Calculated properties

According to PBEsol, Cu₃S₂TaTe₂ (Cmm2) (uniaxial strain ε = +1.5% along [010]) has a lowest optical-branch frequency at the BZ center (negative for an imaginary mode) of 67.98 1/cm, a direction-averaged optical dielectric constant of 8.258 and a long-wavelength index of refraction (isotropic average) of 2.874.